Q: What does HSE06 give for orthorhombic Al$_5$As$_4$Sb (Imm2) ((001) biaxial strain, ε = +1.2%)?
A: The lattice constant a is 4.130 Å, the lattice constant b is 20.67 Å, the lattice constant c is 5.702 Å, the density is 3.795 g/cm³, the mean distance to the nearest neighbour is 2.487 Å and the shortest distance from Al to its first shell of neighbours is 2.466 Å.

Q: What does HSE06 give for Rb substituting for Sr in Ba2SrTeO6 (R-3) (1 in 4)?
A: The calculated widest gap near the Fermi level is 4.668 eV, the net spin moment of the cell is 1 μB and the largest spin moment on one atom is 0.079 μB.

Task: estimate the r2SCAN shifted to the HSE06 gap result for FrAl(SO4)2 (P-3).
Answer: onset of direct absorption at 1 per μm 8.52 eV, calculated onset above band gap 1.13 eV, onset of direct absorption at 10 per μm 9.52 eV, direct absorption at 589 nm 0.00 per μm and efficiency of an ideal solar cell 0.5 μm thick by direct absorption 0.0 %

Task: estimate the r²SCAN result for Sc6ZnBi2 (P-62m).
Answer: states at the Fermi level 0.49 per eV per atom

Q: What does TM give for Sr2CaPBi (P4/mmm)?
A: The energy of formation is -0.93 eV/atom.

Task: estimate the r²SCAN result for YRhH6 (R-3m).
Answer: mean electron mass 0.55 m_e

Task: estimate the r2SCAN+rVV10 shifted to the HSE06 gap result for triclinic C$_{16}$H$_{13}$N$_3$S (P-1).
Answer: refractive index at long wavelengths 1.91, electronic permittivity 3.64, refractive index at 589 nm 2.01, birefringence at long wavelengths 0.474, birefringence at 589 nm 0.614 and Abbe number 8.9

Task: estimate the r²SCAN result for hexagonal Al$_2$Pt$_3$Zr (P6$_3$/mmc).
Answer: permittivity at 633 nm (ε1) 5.8 and permittivity at 633 nm (ε2) 13